DFT results

| formula | symmetry | system | theory | S (600 K, doping 1e+18 cm⁻³) [μV K⁻¹] | S (600 K, doping 1e+19 cm⁻³) [μV K⁻¹] | S (600 K, doping 1e+20 cm⁻³) [μV K⁻¹] | S (600 K, doping 1e+21 cm⁻³) [μV K⁻¹] |
|---|---|---|---|---|---|---|---|
| RbCuC₂ | #131 | electrons in the conduction band | r2SCAN + SOC | -549 | -358 | -207 | -81 |
| Al₂SiSe | #122 | free holes | r2SCAN + SOC | 716 | 518 | 322 | 143 |